Simulation summary

At the r²SCAN+D4 level, Lu2Ag2OSe3 (P21) shows a cell volume V of 334.7 Å³, a number of formula units Z of 2 and a volume per atom of 20.92 Å³.
At the r²SCAN+rVV10 level, Rb2AuBr3Cl (Amm2) shows a unit cell volume (Z = 2) of 486.8 Å³ and a volume per atom of 34.77 Å³.
At the r2SCAN level, Ni4CuBe8 (R-3m) shows a conventional cell volume (hexagonal axes, Z = 3) of 339.3 Å³.
At the r2SCAN level, Sc2Mo (P4/nmm) shows a unit cell volume (6 atoms) of 128.2 Å³.
According to r2SCAN, Ba3Tm2OsO9 (P-3m1) has a unit cell volume of 224.1 Å³ and a number of formula units Z of 1.
According to PBE+D3, NaSc(SeO3)2 (Pnma) has a volume of the unit cell of 574.8 Å³ and a number of atoms in the cell of 40.
At the r²SCAN+rVV10 level, Hg3Sb2Se6 (I-43m) shows a conventional cell volume (Z = 4) of 1401 Å³.
According to r²SCAN+rVV10, K2PbSnI2Cl4 (P21/c) has a unit cell volume of 688.8 Å³ and a number of atoms in the cell of 20.
According to PET-MAD-S 1.6 (machine-learned potential), Mg2YAg3 (P4/mmm) has a unit cell volume (Z = 1) of 120.3 Å³.
At the SevenNet-0 (machine-learned potential) level, Ca2BiNbO6 (C2/m) shows a cell volume (Z = 2) of 287.4 Å³ and a volume per atom of 14.37 Å³.
At the PET-OMAD-S (machine-learned potential) level, ScCuSTe (Pmm2) shows a volume of the unit cell (4 atoms) of 82.92 Å³.
According to PET-OMat-S (machine-learned potential), GeP2Te4 (I-4m2) has a cell volume V (Z = 2) of 372.5 Å³.
According to PET-MAD-S 1.6 (machine-learned potential), BeTe (P42/mnm) has a unit cell volume (8 atoms) of 190.4 Å³.
At the PBEsol level, Sr2Ni3AuZn4 (Amm2) shows a conventional cell volume (20 atoms) of 358.6 Å³.
At the r2SCAN level, Sc6PdPt5 (Cmmm) shows a unit cell volume of 425.5 Å³, a number of formula units Z of 2 and a volume per atom of 17.73 Å³.
According to PBEsol, CdHg3Te4 (Amm2) has a unit cell volume of 549.7 Å³ and a number of formula units Z of 2.
At the MACE-MPA-0 (machine-learned potential) level, Heusler NbCo2Al (Fm-3m) shows a unit cell volume (Z = 4) of 207.5 Å³.
According to r²SCAN+D3(BJ)-ATM, ZnAlNO (Pmc21) has a unit-cell volume of 87.60 Å³, a number of atoms in the cell of 8 and a volume per atom of 10.95 Å³.
According to PBE+D3(BJ), Ga2TeSe (P-3m1) has a unit cell volume of 217.9 Å³ and a number of formula units Z of 2.
At the r2SCAN level, Cd2H3F (Pn-3m) shows a cell volume V (Z = 2) of 140.1 Å³ and a volume per atom of 11.68 Å³.
At the r2SCAN level, Bi2CoFeO6 (P4mm) shows a volume of the conventional unit cell of 131.2 Å³, a number of atoms in the cell of 10 and a volume per atom of 13.12 Å³.
According to PBE+U, K2MgVF7 (Imma) has a volume of the unit cell of 659.6 Å³ and a number of formula units Z of 4.
According to r²SCAN+rVV10, CdSbAs (R3m) has a unit cell volume (hexagonal axes, Z = 3) of 221.6 Å³.
At the PBEsol level, In3P2Sb (P3m1) shows a cell volume V (Z = 1) of 169.7 Å³.